According to r²SCAN, Sr4RhNbO8 in #65 (T/K = 300) has a phonon thermal conductivity in the a direction inside one 100 nm grain of 3.0 W/(m K), a lattice thermal conductivity along the b axis within a single 100 nm grain of 2.2 W/(m K) and a lattice thermal conductivity κL of an individual 100 nm crystallite along the c axis of 2.9 W/(m K). According to r2SCAN shifted to the HSE06 gap, monoclinic Na2B12H12 has an index of refraction at 10° to the a-axis for a wavelength of 589 nm of 1.76, a nb(589 nm) of 1.77 and a n(589 nm) nearly ⊥ ab of 1.77.